AM05 run on NbRuSi (I4mm) finished: N(E) within ~0.2 eV of EF = 0.620 states/eV per atom, mean Fermi speed = 3.819 10⁵ m/s, unscreened plasma energy averaged over polarisation directions = 4.401 eV, ħω_p,ab = 4.544 eV, intraband plasma frequency ωp (E ∥ c) = 4.101 eV, orientation-averaged ρλ product = 10.89 10⁻¹⁶ Ω m²